Computed values

Within LDA, SrFe2SiP in I4mm is found to have a N(E) within ~0.2 eV of EF of 0.693 states/eV per atom. the thallium lanthanum plutonium sulfide Tl3La2PuS6 in C2/m, no. 12 was studied in r2SCAN+rVV10 shifted to the HSE06 gap, where its calculated E_onset − Eg equals 0.82 eV, its optical absorption edge at 10 μm⁻¹ (direct transitions only) equals 3.76 eV, its α at 589 nm (direct transitions only) equals 0.00 per μm and its ideal PCE at 0.5 μm absorber thickness (direct transitions only) equals 2.9 %. Na4GeO3 in Cc, no. 9 was studied in r2SCAN shifted to the HSE06 gap, where its n∞ equals 1.83, its ε∞ equals 3.33, its refractive index at 589 nm equals 1.94, its Δn(λ → ∞) equals 0.027, its birefringence Δn at 589 nm equals 0.042 and its Abbe number equals 8.4. Within r²SCAN, the lanthanum ruthenium rhodium boride La2RuRh4B4 in Fmmm, no. 69 is found to have an elastic shear modulus of 96.8 GPa, a Young's modulus of 248 GPa, a transverse contraction ratio of 0.28, a mass density of 8.85 g cm⁻³, a bulk modulus B of 191 GPa and a universal anisotropy index (5G_V/GR + KV/KR − 6) of 0.13. amorphous BSiYOx (B:Si:Y = 58:30:12) was studied in r2SCAN+rVV10 (remark: a learned potential made the glass), where its ρ equals 2.527 g cm⁻³, its Young's modulus equals 49.033 GPa, its mean cation coordination number equals 3.767, its average nearest-neighbor bond length equals 1.649 Å and its energy of formation equals -2.819 eV per atom. the strontium indium ruthenium oxide Sr2InRuO6 in Fm-3m, no. 225 was studied in r²SCAN, where its oxygen electric field gradient (Vzz) equals 8.49 ×10²¹ V/m², its quadrupole asymmetry parameter for oxygen equals 0.02, its magnitude of the O quadrupole coupling constant equals 5.26 MHz and its highest pure quadrupole resonance frequency of oxygen equals 1.58 MHz. The point defect W_Nb in lithium tantalum niobium oxide Li4Ta3NbO12 in R3, no. 146 was studied in DD-RSH-CAM, where its (0/+1) donor level above the valence band equals 4.54 eV, its (0/+1) donor level below the conduction band equals 1.80 eV, its (−1/0) acceptor level above the valence band equals 4.95 eV and its (−1/0) acceptor level below the conduction band equals 1.40 eV. The (100) surface of YHfRu2 in P4/mmm (ending in half a plane of YHf over 2 Ru) was studied in r²SCAN, where its average surface stress (fxx + fyy)/2 (positive in tension) equals 0.8 N/m. Within r²SCAN, the (101) face of Y-Zn compound YZn3 in Pnma, no. 62 is found to have an E_surf of 1.34 J/m2. Within r²SCAN, CuMg3O4 in I4/mcm is found to have a mass density of 4.46 g cm⁻³, a ΔE vs. competing phases of 21 meV atom⁻¹ and a cohesive energy of the solid of 4.95 eV per atom. the barium indium phosphide Ba3InP3 in Pnma, no. 62 was studied in HSE06, where its calculated E_gap equals 1.20 eV. the Mg-Fe-Pt compound MgFe2Pt9 in P4/mmm, no. 123 was studied in r²SCAN, where its plasma energy equals 3.81 eV, its rms band velocity at the Fermi level equals 3.43 ×10⁵ m/s, its ρ0λ product equals 12.9 ×10⁻¹⁶ Ω m², its lowest Drude plasma frequency equals 2.41 eV, its maximum Drude plasma frequency equals 4.35 eV and its ρ0λ along the best axis equals 10.1 ×10⁻¹⁶ Ω m². Zn2AlO2N in Cmc21, no. 36 was studied in evGW0 from r2SCAN, where its evGW0 direct band gap equals 4.18 eV. the Sc-Ta-Ru compound ScTaRu in I4/mmm, no. 139 was studied in r²SCAN, where its real part of the dielectric constant at a wavelength of 633 nm equals 6.5 and its ε2 at 633 nm equals 25. Within vdW-DF-C09, Ca2ZnIn2 in C2/m is found to have a N(E) within ~0.2 eV of EF of 0.564 states/eV per atom. Within r²SCAN, the Hf-Au compound HfAu in P4/nmm, no. 129 is found to have a percentage change in lattice constant a for a volume change of 1% of 0.34 and a percent change in lattice parameter c per 1% change in volume of 0.33.